Calculated properties

We ran DFT (r2SCAN) on manganese iron silicide (Mn2Fe3Si) [P6_3/mmc] (partner: Zn(0001), face: (1 0 3)) and found that its work of adhesion at the interface with Zn(0001) calculated with the r2SCAN functional is 2.42 J/m2.